Q: What does PET-OMAD-S (machine-learned potential) give for CdGaSbS (No. 160)?
A: The shear modulus (Hill average) is 21.54 GPa, the Young's modulus (Hill average) is 56.73 GPa, the elastic constant C11 is 87.60 GPa, the elastic constant C12 is 36.46 GPa, the elastic constant C13 is 30.95 GPa and the elastic constant C33 is 92.93 GPa.

Task: estimate the r2SCAN result for KLaZr2O6 (C2/m).
Answer: shear modulus (Hill average) 34.18 GPa, Young's modulus (Hill average) 90.21 GPa, Poisson's ratio (Hill average) 0.320, longitudinal speed of sound in a polycrystal 5.685 km/s, transverse speed of sound in a polycrystal 2.928 km/s and elastic Debye temperature 365.7 K

Q: What does MACE-MPA-0 (machine-learned potential) give for Sc3Fe2Cu (P4/mmm)?
A: The shear modulus (Hill average) is 41.03 GPa, the Young's modulus (Hill average) is 108.0 GPa, the elastic constant C11 is 176.3 GPa, the elastic constant C12 is 64.82 GPa, the elastic constant C13 is 69.63 GPa and the elastic constant C33 is 127.9 GPa.

Q: What does PBEsol give for LaGeTaO6 (No. 163)?
A: The shear modulus (Hill average) is 57.13 GPa, the Young's modulus (Hill average) is 152.1 GPa, the elastic constant C11 is 277.7 GPa, the elastic constant C12 is 137.3 GPa and the elastic constant C13 is 99.29 GPa.